DFT results

| compound | symmetry | system | theory | shear modulus G [GPa] | E-modulus [GPa] |
|---|---|---|---|---|---|
| LaRu3Si2 | P6/mmm, No. 191 | - | r2SCAN meta-GGA | 109 | 273 |
| half-Heusler ScNiSb | F-43m | - | r2SCAN meta-GGA | 74.3 | 183 |
| Mo3Ru3H5 | P3m1 | - | r2SCAN meta-GGA | 169 | 426 |
| TaRh2Zn | I4/mmm, No. 139 | - | r2SCAN meta-GGA | 94.8 | 251 |
| EuPtAs | I41md, No. 109 | - | r2SCAN meta-GGA | 36 | 96 |
| NaCrTiO4 | Pmma, No. 51 | - | r2SCAN meta-GGA | 49 | 125 |
| Re2O5F | P4/mmm | - | DFT (PBE) | 104 | 267 |
| ZrPd2Cd | Fm-3m | - | r2SCAN meta-GGA | 37 | 103 |
| AcNi2Sn2 | P21/m | no spin | r2SCAN meta-GGA | 30.3 | 82 |
| Rh3Pd3SbAs2 | P-62m | - | r2SCAN meta-GGA | 35 | 99 |
| LiTaO2F2 | I-4m2 | - | r2SCAN+rVV10 | 52 | 131 |
| ScNi2Sb | Fm-3m, No. 225 | - | r2SCAN meta-GGA | 38 | 104 |